r2SCAN+U predicts that Rb2PuCl5 (Pnma) has a mean Bader basin volume V_Bader of Rb of 27.5 Å³, a mean Bader basin volume V_Bader of Pu of 20.4 Å³ and a mean Bader basin volume V_Bader of Cl of 33.2 Å³.